Calculated properties

We ran r2SCAN+rVV10 on Y6SbP2Te3 (space group C2/m) and found that its elastic tensor component C46 is -9.6 GPa.

When cubic InNaK2F6 (space group #225) is calculated with DFT-r2SCAN, the elastic tensor component C11 is 97.9 GPa, the elastic tensor component C12 is 20.7 GPa and the elastic tensor component C44 is 19.4 GPa.